crystal & space group & method & result \\
\hline
Ta$_2$EuO$_6$ & P4/mmm & r2SCAN & ⟨V$_{Bader}$⟩(Eu) 16.1 Å³; ⟨V$_{Bader}$⟩(Ta) 9.2 Å³; ⟨V$_{Bader}$⟩(O) 14.2 Å³ \\
MnRhZn2 & I4/mmm & r2SCAN & ⟨V$_{Bader}$⟩(Mn) 11.4 Å³; ⟨V$_{Bader}$⟩(Rh) 18.2 Å³; ⟨V$_{Bader}$⟩(Zn) 12.7 Å³ \\